Simulation summary

compound, symmetry, theory, result
MnCr2Co3 intermetallic, "C2/m, #12", r2SCAN+rVV10, conventional cell volume 123.9 Å³; number of atoms in the cell 12
Co5WSi4 (cobalt tungsten silicide), "P4/mmm, #123", DFT-PBEsol, conventional cell volume (Z = 1) 108.4 Å³
Co3SiP5, "Pmn21, #31", DFT-PBEsol, conventional cell volume 227.0 Å³; number of atoms in the cell 18; volume per atom 12.61 Å³
TaTlO2I2, "Amm2, #38", r2SCAN+rVV10, conventional cell volume (12 atoms) 303.5 Å³
SnMgAsP, "I212121, #24", DFT-r2SCAN, conventional cell volume (Z = 4) 420.5 Å³
cubic MoSrO3, -, SevenNet-0 (machine-learned potential), conventional cell volume (Z = 1) 67.95 Å³; volume per atom 13.59 Å³
Cu3TiTa3O11 (copper titanium tantalum oxide), "C2, #5", DFT-r2SCAN, conventional cell volume 828.7 Å³; number of formula units Z 4
Li2IrBr6 (lithium iridium bromide), "R-3, #148", optPBE-vdW, "conventional cell volume (hexagonal axes, Z = 3) 689.7 Å³"